Computed values

Task: estimate the HSE result for Vac_V in O7Sr2V2 in C2/m.
Answer: transition level above valence band (0/-1) 2.82 eV, transition level below conduction band (0/-1) 2.08 eV, transition level above valence band (-1/-2) 3.01 eV, transition level below conduction band (-1/-2) 1.89 eV, transition level above valence band (-2/-3) 4.23 eV and transition level below conduction band (-2/-3) 0.67 eV

Q: What does HSE give for H_i in BeLiN in P21/c?
A: The transition level above valence band (+1/-1) is 2.35 eV and the transition level below conduction band (+1/-1) is 1.55 eV.

Q: What does HSE give for Al_i in a-Al25Hf12.5O62.5 (averaged over sites) (remark: this method failed its lab check; a learned potential made the glass)?
A: The transition level above valence band (+3/+2) is 4.42 eV, the transition level below conduction band (+3/+2) is 1.31 eV, the transition level above valence band (+2/+1) is 4.06 eV, the transition level below conduction band (+2/+1) is 1.67 eV, the transition level above valence band (+3/+1) is 4.24 eV and the transition level below conduction band (+3/+1) is 1.49 eV.

Q: What does DD-RSH-CAM give for N_O in Ga2Ge2O8Sr in P21/c (site multiplicity 4, Wyckoff letter e, coordinates 0.26 0.63 0.0) (remark: further charges may be stable)?
A: The transition level above valence band (+3/+1) is 2.53 eV, the transition level below conduction band (+3/+1) is 5.07 eV, the transition level above valence band (+1/0) is 3.27 eV, the transition level below conduction band (+1/0) is 4.33 eV, the transition level above valence band (0/-1) is 5.08 eV and the transition level below conduction band (0/-1) is 2.52 eV.

Task: estimate the HSE result for Zn_Ba in BaO3Zn2 in Immm (remark: further charges may be stable).
Answer: transition level above valence band (0/-2) 2.72 eV and transition level below conduction band (0/-2) 0.43 eV

Q: What does HSE give for interstitial Be in Hg4BeSe5 in I-4 (remark: further charges may be stable)?
A: The transition level above valence band (+2/+1) is 0.62 eV, the transition level below conduction band (+2/+1) is 0.00 eV, the transition level above valence band (+1/0) is 0.62 eV and the transition level below conduction band (+1/0) is 0.00 eV.

Task: estimate the r2SCAN with HSE06 band edges result for Mg_La in BaLa2O4 in Fd-3m.
Answer: transition level above valence band (+1/-1) 1.11 eV and transition level below conduction band (+1/-1) 3.72 eV

Task: estimate the r2SCAN+rVV10 with HSE06 band edges result for V_Sc in InScTe3 in Cmc21 (remark: further charges may be stable).
Answer: transition level above valence band (+1/-1) 0.25 eV, transition level below conduction band (+1/-1) 0.91 eV, transition level above valence band (-1/-3) 0.46 eV and transition level below conduction band (-1/-3) 0.70 eV

Task: estimate the HSE result for O vacancy in LaY7O12 in C2/c (site 8f at 0.13 0.36 0.03).
Answer: transition level above valence band (-1/-2) 5.43 eV and transition level below conduction band (-1/-2) 0.14 eV

Task: estimate the HSE result for C on O's site in AlGeO3 in P-31m.
Answer: transition level above valence band (+4/+2) 0.22 eV, transition level below conduction band (+4/+2) 4.81 eV, transition level above valence band (+2/+1) 1.46 eV, transition level below conduction band (+2/+1) 3.58 eV, transition level above valence band (+1/0) 1.66 eV and transition level below conduction band (+1/0) 3.37 eV

Task: estimate the r2SCAN with HSE06 band edges result for As_i in Ag2AsO6V in P-1 (remark: further charges may be stable).
Answer: transition level above valence band (+1/-1) 2.33 eV and transition level below conduction band (+1/-1) 0.58 eV

Task: estimate the r2SCAN with HSE06 band edges result for Nb_Lu in M-fergusonite LuNbO4 (remark: further charges may be stable).
Answer: transition level above valence band (+2/+1) 3.24 eV, transition level below conduction band (+2/+1) 1.99 eV, transition level above valence band (+1/0) 4.07 eV and transition level below conduction band (+1/0) 1.16 eV

Task: estimate the r2SCAN with HSE06 band edges result for Cr_Er in ErNaO2 in C2/c (site multiplicity 4, Wyckoff letter e, coordinates 0 0.31 0.25) (remark: 4f levels left out).
Answer: transition level above valence band (+3/+2) 0.55 eV, transition level below conduction band (+3/+2) 5.32 eV, transition level above valence band (+2/+1) 1.12 eV, transition level below conduction band (+2/+1) 4.75 eV, transition level above valence band (+1/0) 1.81 eV and transition level below conduction band (+1/0) 4.06 eV

Task: estimate the r2SCAN with HSE06 band edges result for V_O in MgO6PtSr3 in R-3c (remark: further charges may be stable).
Answer: transition level above valence band (+2/+1) 0.41 eV, transition level below conduction band (+2/+1) 4.08 eV, transition level above valence band (+1/0) 1.43 eV and transition level below conduction band (+1/0) 3.06 eV

Q: What does r2SCAN+rVV10 with HSE06 band edges give for F_Se in Ba2OSe in Pmn21?
A: The transition level above valence band (+1/0) is 2.74 eV and the transition level below conduction band (+1/0) is 0.16 eV.

Q: What does r2SCAN with HSE06 band edges give for N_Ge in half-Heusler AlGeLi?
A: The transition level above valence band (+1/0) is 0.28 eV and the transition level below conduction band (+1/0) is 0.14 eV.